Calculated properties

trigonal Zn₃Ga₃Te₂SeI₃ (P31m) was studied in MS-PBEl, where its harmonic mean of the directional hole effective masses equals 0.406 mₑ.